Computed values

formula & symmetry & functional & remark & result \\
\hline
LiPtCrF6 & P-31c & PBE+U & another spin order may be lower & net magnetic moment 1.00 μB per formula unit \\
O$_{6}$SbY$_{3}$ & R-3, rhombohedral & DFT (r2SCAN) & - & net magnetic moment 0.00 μB per formula unit \\
PtCoNi & P3m1 & r²SCAN+rVV10 & another spin order may be lower & net magnetic moment 2.95 μB per formula unit \\
MnSb & P6$_{3}$/mmc, hexagonal & revTPSS & - & net moment 3.18 μB/formula unit \\